First-principles data

formula  space group  method  result
Ca$_3$Th$_2$HfP$_6$  C2/m  DFT-r2SCAN  unit-cell volume 580.1 Å³; number of atoms in the cell 24
Ca$_2$SrCl$_6$  P$\bar{6}$2m  vdW-DF2  unit cell volume 225.5 Å³; number of atoms in the cell 9